Simulation summary

formula & functional & remark & effective work function [eV] \\
\hline
largely disordered BaMo on a ZrO2 substrate, with 2 interfacial O atoms per nm² & r2SCAN & a learned potential made the glass; this method failed its lab check & 3.491 \\
largely disordered NbNi on amorphous ZrO2 with 2 O/nm² between them & r2SCAN & a learned potential made the glass; this method failed its lab check & 4.062 \\
largely disordered Be3Hf on amorphous Al2O3 with 7 O/nm² between them & r2SCAN & a learned potential made the glass; this method failed its lab check & 3.567 \\
Ru3Os on a HfO2 substrate & r2SCAN & a learned potential made the glass; this method failed a lab check: effective work function on HfO₂ & 4.439 \\
largely disordered HfNi on a HfO2 substrate & r2SCAN & a learned potential made the glass; this method failed its lab check & 3.603 \\
crystalline ZrN on a HfSiO4 substrate, with 2 interfacial O atoms per nm² & r2SCAN & a learned potential made the glass; this method failed its lab check & 4.353 \\